{"compound": "tetragonal Pr2Bi", "space_group": "I4/mmm", "method": "r2SCAN+rVV10", "imaginary part of the dielectric constant due to interband transitions at 3 eV": 11, "imaginary part of the dielectric constant due to interband transitions at 5 eV": 12}
{"compound": "Sc3P2Se", "space_group": "P-3m1", "method": "r²SCAN", "occupation n_3d per Sc atom": 1.8, "centre of gravity of the occupied Sc 3d states with respect to the Fermi energy [eV]": -3.31, "occupation n_3p per P atom": 4.1, "centre of gravity of the occupied P 3p states with respect to the Fermi energy [eV]": -3.37, "occupation n_4p per Se atom": 4.8, "centre of gravity of the occupied Se 4p states with respect to the Fermi energy [eV]": -4.60}
{"compound": "trigonal Ti3B8O6N8", "space_group": "P-3", "method": "r²SCAN", "theoretical electronic band gap [eV]": 0.9}
{"compound": "C4H4CaO6", "space_group": "C2/c", "system": "H vacancy, site 8f at 0.23 0.22 0.89, in equilibrium with the phases into which the crystal would decompose", "method": "r2SCAN+rVV10 with HSE06 band edges", "formation energy at the VBM for charge state +1 [eV]": -1.33, "formation energy at the VBM for charge state 0 [eV]": 1.11, "formation energy at the VBM for charge state -1 [eV]": 4.81}